Within PBEsol, Cr2Si2Y (#139) (+2% (001) biaxial strain, out-of-plane dimension fixed) is found to have a density of states within about 0.2 eV of the Fermi level of 0.482 states/eV per atom, a largest spin moment on one atom of 2.049 μB, an energy relative to the unstrained cell of 10.27 meV/atom and a mean in-plane stress, positive in tension of 5.061 GPa.
Within r2SCAN+rVV10, Pd(001) on TiSi2(111) (C54 structure) is found to have a spacing of 0.27 Å.
Within PBEsol+DMFT, Cs2H6Pd (#225) is found to have a largest lasting moment of a d shell in the paramagnet of 0.020 μB and a largest instantaneous moment of a d shell of 0.831 μB.
CdTe6Zn5 (#160) was studied in PET-OMat-S+D3(BJ) (machine-learned potential), where its shear modulus (Hill average) equals 18.74 GPa, its Young's modulus (Hill average) equals 49.66 GPa, its elastic constant C11 equals 73.88 GPa, its elastic constant C12 equals 37.49 GPa, its elastic constant C13 equals 28.99 GPa and its elastic constant C33 equals 87.59 GPa.
Within r2SCAN+rVV10, amorphous Si60B26Al14 oxide (remark: a learned potential made the glass) is found to have a density of 2.17 g/cm³.
the interface between a-ZrO2 and Si was studied in r2SCAN with hybrid band edges, after melting in r2SCAN (remark: this method failed its lab check), where its electron barrier equals 1.119 eV and its hole barrier equals 3.212 eV. Experimentally, the interface of Si with ZrO2 has a conduction band offset of 1.4 eV (ZrO2's edge is the higher, photoemission) and a valence band offset of 3.1 eV (Si's edge is the higher, photoemission).
Within r²SCAN, AlSc8 (#139) is found to have a net moment of 0.00 μB/atom.
A neutral Au vacancy (V_{Au}) in AuCu2Mg (#123) (cell size N_atoms = 32) was studied in r²SCAN, where its mean outward shift of the defect site's first shell of neighbours equals -0.026 Å and its largest shift of a host atom equals 0.139 Å.
Hf2Zn (I4/mmm) was studied in OFR2, where its calculated band gap equals 0.00 eV.
Bi3FeO6 (#36) was studied in HSE06, where its mean altermagnetic splitting in HSE06 equals 0.028 eV.
Ta3V8Zr (#156) was studied in r²SCAN, where its elastic constant (C11) equals 239 GPa, its elastic constant (C12) equals 176 GPa, its elastic constant (C13) equals 159 GPa, its elastic constant (C33) equals 255 GPa, its elastic constant (C44) equals 29.2 GPa and its elastic constant (C14) equals 0.9 GPa.
Within r²SCAN, a random solid solution of Cr1.25Ta3.75Si3 (#140) is found to have a volume of 15.1 Å³/atom.